DFT results

formula; space group; method; remark; energy of the lowest-lying plasmon mode for the most conducting or the mean polarization [eV]
BaMg2Al2; I4/mmm, no. 139; r²SCAN, for the best-conducting or the mean polarisation; above a zero of ε1 at 2.35 eV that is too damped to count; 10.54